Within PBE+D3(BJ), HfSeTe (space group P3m1, #156) is found to have a volume of the conventional unit cell of 79.39 Å³ and a number of formula units Z of 1. Au4Zn (space group R-3m) was studied in PET-OMat-S (machine-learned potential), where its volume of the unit cell (hexagonal axes, 15 atoms) equals 261.2 Å³. Within r2SCAN+rVV10, Cu2Ta2Se5 (space group P-3m1) is found to have a cell volume of 179.6 Å³ and a number of atoms in the cell of 9. MoNbS3Se (space group Pm, #6) was studied in r2SCAN+rVV10, where its unit cell volume (6 atoms) equals 115.8 Å³ and its volume per atom equals 19.30 Å³. Within MACE-MPA-0 (machine-learned potential), Cd3SnSeTe3 (space group R3m) is found to have a unit cell volume (hexagonal axes, 24 atoms) of 685.4 Å³. BaMgPd2Cd2 (space group P-3m1, #164) was studied in PET-OMAD-S (machine-learned potential), where its unit-cell volume equals 141.3 Å³ and its number of formula units Z equals 1. Rb2O3(ClO4) (space group Pmn2_1, #31) was studied in r2SCAN, where its volume of the unit cell (Z = 2) equals 394.2 Å³ and its volume per atom equals 19.71 Å³. Within PBEsol, CsCuO2 (space group Cmcm) is found to have a unit cell volume (16 atoms) of 343.7 Å³.